Computed values

| compound | symmetry | case | method | remark | result |
|---|---|---|---|---|---|
| monoclinic Li3Ca2US6 | #12 | - | r2SCAN shifted to the HSE06 gap | - | refractive index at 589 nm (perpendicular to the ab plane) 2.30; refractive index at 589 nm (along a) 2.33; refractive index at 589 nm (along b) 2.33 |
| tetragonal LaMgCuSn2 | #119 | - | r²SCAN | - | mean Bader basin volume (La) 25.4 Å³; mean Bader basin volume (Mg) 6.7 Å³; mean Bader basin volume (Cu) 19.7 Å³; mean Bader basin volume (Sn) 34.3 Å³ |
| tetragonal CeFe2Si2 | #139 | - | r²SCAN | - | mean Bader basin volume (Ce) 19.2 Å³; mean Bader basin volume (Fe) 13.5 Å³; mean Bader basin volume (Si) 18.1 Å³ |
| monoclinic NaTiCl2F2 | #15 | - | HSE | - | calculated band gap 3.45 eV |
| tetragonal Eu2MnSi2O7 | #113 | - | r2SCAN+U | without LO-TO splitting | highest zone-center phonon frequency 1011 cm-1 |
| PbSc3N2 | P63/mmc | (0001) surface | r2SCAN+rVV10 | - | surface energy 1.88 J/m2 |
| Rb2PaI5F | I4mm | - | HSE | - | calculated least direct gap 3.10 eV |
| orthorhombic tricesium phosphate | #62 | - | HSE | - | calculated band gap 5.19 eV |